First-principles data

At the DFT (r2SCAN) level, Sr₂Pd₄CuGa₃ (P4̄m2) shows a shear modulus μ of 18.5 GPa, a Young's modulus of 51.9 GPa, a Poisson's ratio σ of 0.40, a mass density of 7.42 g/cm³, a modulus of hydrostatic compression of 87.6 GPa and a universal elastic anisotropy (AU) of 1.4.
According to r²SCAN+U shifted to the HSE06 gap, NiRhF₆ (R3̄) has a calculated absorption onset energy minus bandgap of 0.12 eV, an E_onset (direct absorption, α = 10/μm) of 2.30 eV, a linear absorption coefficient (direct transitions, 589 nm) of 0.00 per μm and a theoretical maximum power conversion efficiency of a 0.5 μm thick solar cell from direct absorption of 9.5 %.
According to r²SCAN on a learned potential's paths, migration of the Tm vacancy in TmPdAs (Pnma) (path: the easiest that leads in all three directions) has a 3D migration barrier of 2.14 eV.
At the r²SCAN+rVV10 level, a-C₀.₆₁Si₀.₂₅H₀.₁₄ (ρ = 2.290 g/cm³) (remark: a learned potential made the glass) shows a Cahill-Pohl minimum thermal conductivity at 300 K of 1.6 W/m·K, a κ_min (Cahill-Pohl, high-T limit) of 2.3 W/m·K, a compressional wave velocity of 9.25 km s⁻¹ and a transverse elastic wave velocity of 5.34 km s⁻¹.
According to hybrid DFT (HSE06), a Ti substitutional on Hf in a-Al₀.₂₅Hf₀.₁₂₅O₀.₆₂₅ (site-averaged) (remark: this method failed its lab check; a learned potential made the glass) has an ε(-/0) − Ev of 3.71 eV, an Ec − ε(-/0) of 2.02 eV, an ε(2-/-) − Ev of 5.26 eV and an Ec − ε(2-/-) of 0.47 eV.
At the r²SCAN+rVV10 with HSE06 band edges level, monolayer MoSi2N4 on AuIn2(111) (remark: this method failed a lab check: a barrier's change between two contacts, against spectra) shows an Ec − EF at the interface of 0.243 eV and an EF − Ev at the interface of 2.134 eV.
According to DFT (r2SCAN), CaBiMgO4 (Imma) has a V/N of 14 Å^3/atom.
According to DFT (r2SCAN), Sc₄AuSnC₂ (P6̄m2) has a Js of 0.058 T and a spin polarisation at the Fermi level of 10 %.
At the DFT (r2SCAN) level, CaLa₂Pd₄Ga₃ (P4̄m2) shows a principal EFG component Vzz at the Ca site of 2.83 ×10²¹ V/m², an asymmetry parameter η of the Ca EFG tensor of 0.00, a modulus of the calcium nuclear quadrupole coupling e²Qq/h of 2.79 MHz, a max. NQR freq. (Ca) of 0.598 MHz, a principal EFG component Vzz at the La site of -5.43 ×10²¹ V/m² and an asymmetry parameter η of the La EFG tensor of 0.61.
At the DFT (r2SCAN) level, NbWB (Cmcm) shows an average Bader volume of Nb of 12.3 Å³, an average Bader volume of W of 17.0 Å³ and an average Bader volume of B of 9.4 Å³.
According to DFT (r2SCAN), Y₃Pt₄Sn₄ (Immm) has a DOS at EF of 0.40 per eV per atom.
At the hybrid DFT (HSE06) level, an O interstitial in a-Al₀.₂₅Si₀.₁₂₅O₀.₆₂₅ (site-averaged) (remark: this method missed its lab check; a learned potential made the glass; HSE06 spreads holes too much in silica; only 2 of 6 sites gave a value) shows a vertical charge transition level above the VBM, charge 0 to +1 of -0.35 eV and a vertical defect level below Ec, charge state 0 to +1 of 6.14 eV.
At the DFT (r2SCAN) level, TaNb₅ (Cmmm) shows a bulk modulus of 180 GPa.
At the r²SCAN+rVV10 level, CdAs₂(100) [I4₁22] on SnTe(111) [Fm3̄m] shows an interface separation energy of 0.987 J/m^2, a minimum interfacial distance of 2.79 Å and a potential step due to the interface dipole of -0.621 eV.
At the hybrid DFT (HSE06) level, Ga₅PAs₃Sb (R3m) shows a calculated min. direct gap of 0.505 eV.
At the r²SCAN+U level, La₅FeRe₃O₁₆ (P1̄) shows a NN Re–O separation of 1.90 Å, a NN Fe–O separation of 2.05 Å and a NN La–O separation of 2.40 Å.
According to HSE06 + spin-orbit coupling, electrons as charge carriers in Sr₂FeH₆ (Fm3̄m) has a maximum PF/τ at 300 K of 19 ×10¹⁰ W/(m K² s), a maximum PF/τ at 600 K of 47 ×10¹⁰ W/(m K² s) and a maximum PF/τ at 900 K of 66 ×10¹⁰ W/(m K² s).
At the r²SCAN+U level, CoTiTaO₆ (P4₂nm) shows a mass loss as O₂ in the first decomposition step of 1.4 %.
According to hybrid DFT (HSE06), the (101̄1) facet of Fe₂Sb₃ (R3̄c) (5.2 Å slab) has a calculated E_gap of 0.0 eV.
According to r²SCAN+U+rVV10, Cr2MoO8 (Cmm2) has a Cr 3d electron count per atom (filled states) of 3.9, a centroid of the occupied Cr 3d PDOS (E_VBM = 0) of -4.25 eV, a Mo 4d electron count per atom (filled states) of 3.3, a centroid of the occupied Mo 4d PDOS (E_VBM = 0) of -4.86 eV, an O 2p electron count per atom (filled states) of 4.7 and a centroid of the occupied O 2p PDOS (E_VBM = 0) of -3.44 eV.
At the DFT (r2SCAN) level, SrLiBiTe₃ (P2₁/m) shows a harmonic average of the effective mass of holes over crystal directions of 0.656 m₀.
At the DFT (r2SCAN) level, IrCuGa₂ (Cmme) shows a plasma frequency of 2.19 eV, a root-mean-square Fermi velocity of 4.99 ×10⁵ m/s, an interconnect figure of merit ρλ of 57.8 ×10⁻¹⁶ Ω m², an ωp,min of 1.99 eV, a largest principal plasma frequency of 2.39 eV and a product of bulk resistivity and mean free path (ρ0λ) along the optimal axis of 41.7 ×10⁻¹⁶ Ω m².
According to DFT (r2SCAN), Cd3STe2 (P3m1) has a V/N of 32 Å^3/atom.
At the DFT (r2SCAN) level, a neutral Fe vacancy in RbFeSe2 (C2/c) (32-atom cell, from the pure elements) shows a ΔEf of 3.3 eV.